{"formula": "Pb2ZnMoO6", "sg": "R3", "xc": "r2SCAN+U", "formation energy [eV atom⁻¹]": -1.66}
{"formula": "ScLiGe", "sg": "P-62m", "xc": "r2SCAN meta-GGA", "reflectivity (450 nm) [%]": 56, "reflectivity (550 nm) [%]": 52, "reflectivity (633 nm) [%]": 53, "reflectivity (650 nm) [%]": 53}
{"formula": "BaMg2S3", "sg": "C2/m", "case": "(100) surface", "xc": "band alignment in G0W0 (on r2SCAN's bands)", "ionisation energy of the most stable surface (G₀W₀) [eV]": 5.77, "surface EA (G0W0) [eV]": 2.15}
{"formula": "SrMg2P2O8", "sg": "P-3", "xc": "r2SCAN meta-GGA", "rigidity modulus [GPa]": 29.0, "Young modulus [GPa]": 77.7, "Poisson ratio": 0.34, "mass density [g/cm3]": 2.91, "bulk modulus [GPa]": 81.4, "elastic anisotropy index Aᵁ": 0.27}
{"formula": "Ni2B", "sg": "I4/mcm", "xc": "r2SCAN meta-GGA", "temperature coefficient of resistance (TCR) at 300 K [% per K]": 0.42, "electrical resistivity at 77 K [uOhm cm]": 0.76, "ρ_wire (8 nm, 300 K, best of three axes) [uOhm cm]": 12, "current-weighted MFP at 300 K [nm]": 11, "transport relaxation time τ_tr (Drude model, 300 K) [fs]": 23, "electronic thermal conductivity κ_e at 300 K estimated using the Wiedemann-Franz law [W m-1 K-1]": 90}
{"formula": "HgIr(PO4)2", "sg": "C2/m", "xc": "r2SCAN meta-GGA", "per-atom electron population of the occupied O(2p) states": 5.0, "E_F-referenced center of mass of the occupied O 2p partial DOS [eV]": -4.73}
{"formula": "beta-RbCO2", "case": "neutral carbon vacancy defect (v_{C}), 32-site supercell, all Δμ = 0 relative to the elemental phases", "xc": "MACE-MPA-0 (machine-learned potential)", "formation energy E_f [eV]": 3.30}
{"formula": "MgZn3Se4", "sg": "I-42m", "xc": "r2SCAN meta-GGA", "rigidity modulus [GPa]": 26, "Young modulus [GPa]": 68}
{"formula": "Sn3InNb12", "sg": "Pmmm", "xc": "r2SCAN meta-GGA", "density of states at the Fermi level [per eV per atom]": 1.43}
{"formula": "C12H16N2O6S2", "sg": "P2_1/c", "xc": "r2SCAN+rVV10", "nearest-neighbour H–N distance [angstrom]": 1.02, "nearest-neighbour C–H distance [angstrom]": 1.08, "nearest-neighbour C–C distance [angstrom]": 1.37, "nearest-neighbour O–S distance [angstrom]": 1.45}
{"formula": "UNa2S3", "sg": "C2/m", "xc": "r2SCAN meta-GGA", "density of states at the Fermi level [per eV per atom]": 0.16}
{"formula": "P-4m2 AlInP2(100) [zincblende (110)] on F-43m ZnSe(110)", "xc": "r2SCAN+rVV10", "remark": "not checked against measurements", "band offset VBM(AlInP2) − VBM(ZnSe) [eV]": 0.42, "band offset CBM(AlInP2) − CBM(ZnSe) [eV]": 0.45}
{"formula": "AgPdO5P", "sg": "P-1", "xc": "r2SCAN meta-GGA", "magnetic moment [μB per atom]": 0.00}
{"formula": "RhGaCuS4", "sg": "P4_122", "xc": "r2SCAN meta-GGA", "plasma frequency ω_p [eV]": 1.34, "Fermi-surface rms average of v_F [×10⁵ m/s]": 1.15, "ρ·λ [×10⁻¹⁶ Ω m²]": 32.7, "smallest principal plasma frequency [eV]": 1.27, "largest principal plasma frequency [eV]": 1.38, "ρλ product along the best axis [×10⁻¹⁶ Ω m²]": 31.5}
{"formula": "Al5Fe", "sg": "Pmma", "xc": "r2SCAN meta-GGA", "mean-field critical temperature [K]": 217, "magnon bandwidth [meV]": 293, "spin-wave velocity v_sw (maximum) [km s⁻¹]": 66}
{"formula": "anatase HfO2", "sg": "I41/amd", "case": "-2% uniaxial strain along [001]", "xc": "HSE06+BSE", "electron–hole binding energy of the lowest direct excitonic state [eV]": 0.544, "lowest optically allowed excitonic transition energy [eV]": 5.727, "refractive index at λ = 589 nm from the Bethe–Salpeter equation": 2.076, "measured": "unstrained HfO2 (phase not stated): refractive index = 1.95 (infrared)"}
{"formula": "Bi4Au3Sm3", "sg": "I-43d", "case": "evaluated at temperature T = 300 K", "xc": "r2SCAN+rVV10", "third-order force as a percentage of the second-order force for classical thermal displacements": 20, "wave-like tunneling share of κ_L in percent": 11}
{"formula": "RuMn3Sc2", "sg": "P6_3/mmc", "xc": "r2SCAN meta-GGA", "CIELAB lightness": 79, "color coordinate a*": 1, "CIELAB b* (+ yellow, − blue)": 4, "chroma (C*_ab)": 4}
{"formula": "IrTaTi2", "sg": "P4_2/mmc", "xc": "r2SCAN meta-GGA", "Ta quadrupolar coupling magnitude [MHz]": 1826, "Ta NQR frequency ν_NQR (highest line) [MHz]": 391}
{"formula": "AuSO4", "sg": "P-1", "xc": "r2SCAN+rVV10", "mean atoms-in-molecules (AIM) charge on Au [e]": 1.00, "mean atoms-in-molecules (AIM) charge on S [e]": 4.00, "mean atoms-in-molecules (AIM) charge on O [e]": -1.25}
{"formula": "BaGa2HfO6", "sg": "R-3", "xc": "DFT (PBEsol)", "calculated E_g [eV]": 3.50}
{"formula": "RhRuCr2", "sg": "Cm", "xc": "r2SCAN with spin–orbit coupling", "anisotropy constant K [MJ/m³]": 1.10}
{"formula": "Fm-3m SrO(100) on Cmcm Ca3VN3(100)", "xc": "r2SCAN+rVV10 with HSE06 band edges", "band offset VBM(SrO) − VBM(Ca3VN3) [eV]": -2.34, "band offset CBM(SrO) − CBM(Ca3VN3) [eV]": 0.523}
{"formula": "wollastonite-type calcium metagermanate", "case": "+1.6% (001) biaxial strain", "xc": "PET-OMAD-S (machine-learned potential)", "E_strained − E_unstrained [meV/atom]": 3.612, "average in-plane stress (σ_xx + σ_yy)/2 (tensile > 0) [GPa]": 2.465}
{"formula": "SrSn4Se6", "sg": "P1", "xc": "r2SCAN+rVV10", "E_above_hull [meV/atom]": 90, "atomisation energy per atom [eV atom⁻¹]": 3.64, "mass density [g/cm3]": 5.28, "ΔH_f (incl. SOC) [eV atom⁻¹]": -0.720}
{"formula": "NiBiLi4O6", "sg": "C2", "xc": "r2SCAN+U shifted to the HSE06 gap", "calculated onset–gap separation (E_onset − E_gap) [eV]": 0.13, "direct absorption onset at α = 10 μm⁻¹ [eV]": 3.38, "optical absorption coefficient for vertical transitions at a wavelength of 589 nm [per μm]": 0.00, "ideal PCE at 0.5 μm absorber thickness (direct transitions only) [%]": 7.2}
{"formula": "Au2SeSO8", "sg": "P-4", "xc": "r2SCAN meta-GGA", "mixing energy relative to AuSO4 and AuSeO4 in the I-4 structure [meV/atom]": 3.273}
{"formula": "CuBa2O2I", "sg": "P2_1/m", "xc": "r2SCAN meta-GGA", "mass density [g/cm3]": 4.82, "ΔE vs. competing phases [meV/atom]": -21, "atomisation energy per atom [eV atom⁻¹]": 4.62}
{"formula": "CuPd6Ni5", "sg": "Immm", "xc": "r2SCAN meta-GGA", "calculated E_g [eV]": 0.00}
{"formula": "Ca9Ge3N2", "sg": "P-3m1", "xc": "r2SCAN meta-GGA", "EFG V_zz (N) [×10²¹ V/m²]": 0.08, "asymmetry parameter η of the N EFG tensor": 0.00, "N quadrupolar coupling magnitude [MHz]": 0.040, "N NQR frequency ν_NQR (highest line) [MHz]": 0.030}
{"formula": "BiTlMgCl6", "sg": "P312", "case": "+1.2% (11-20) biaxial strain", "xc": "r2SCAN meta-GGA", "lowest zone-centre optic mode frequency (negative when imaginary) [cm⁻¹]": 29.19, "mean electronic dielectric constant ε_∞": 3.239, "orientationally averaged refractive index in the long-wavelength limit": 1.800}
{"formula": "NiBiLa2O6", "sg": "P2_1/c", "xc": "r2SCAN+U", "absolute local spin moment on Ni including SOC [μ_B]": 1.61, "total spin magnetic moment with spin-orbit coupling [μB per formula unit]": 1.02}